First-principles data

When AuNSr2 (space group Cmcm, No. 63) is calculated with r²SCAN, the N(EF) is 0.082 per eV per atom.

We ran MACE-MPA-0 (machine-learned potential) on Al3C2NTi6 (space group Cm, No. 8) ((010) plane strained biaxially by +2.4%, remaining dimensions unchanged) and found that its lowest zone-centre optic mode frequency (negative when imaginary) is 139.5 1/cm.

We ran PET-OMAD-S (machine-learned potential) on H5Na2Sc (space group P4/mmm, No. 123) and found that its E_f is -0.1 eV per atom.

We ran PET-MAD-S 1.6+D3(BJ) (machine-learned potential) on PoSe2 (space group C2/m) and found that its volume is 29 Å^3/atom.

We ran r²SCAN on ordered Ta0.5Nb1.5Ga (space group Cmmm, No. 65) and found that its ħω_p (intraband, unscreened) is 3.80 eV, its unscreened plasma energy (minimum over polarisation directions) is 3.42 eV, its energy of the lowest plasmon mode is 19.39 eV, its solar absorptance αs (opaque) is 40 %, its daylight transmittance of a 10 nm film is 17 % and its hyperbolic bandwidth is 0.00 eV.

When BaIr2Sb2 (space group I4/mmm) is calculated with PBEsol, the average DOS within approximately ±0.2 eV of the Fermi level is 0.545 states/eV per atom, the G_VRH is 36.96 GPa, the E_Hill is 95.47 GPa, the elastic constant C11 is 147.0 GPa, the elastic constant C12 is 63.74 GPa and the elastic constant C13 is 55.44 GPa.

We ran r2SCAN+U on Tutton salt Rb2Mn(SO4)2·6H2O and found that its number of electrons in occupied 4p states per Rb atom is 6.0, its centre of gravity of the occupied Rb 4p states with respect to the top of the valence band is -9.67 eV, its number of electrons in occupied 3d states per Mn atom is 5.2, its centre of gravity of the occupied Mn 3d states with respect to the top of the valence band is -1.93 eV, its number of electrons in occupied 1s states per H atom is 0.4 and its centre of gravity of the occupied H 1s states with respect to the top of the valence band is -8.26 eV.

When interstitial H (H_i) in geikielite (MgO3Ti) (space group R-3, No. 148) is calculated with DD-RSH-CAM, the (1+/0) charge transition level above the VBM is 4.97 eV, the (1+/0) charge transition level below the CBM is 1.81 eV, the (0/1-) charge transition level above the VBM is 5.69 eV and the (0/1-) charge transition level below the CBM is 1.08 eV.